First-principles data

Within r²SCAN+rVV10, Br6 K5 Tl1 [C2/m] is found to have an energy of formation of -1.8 eV/atom.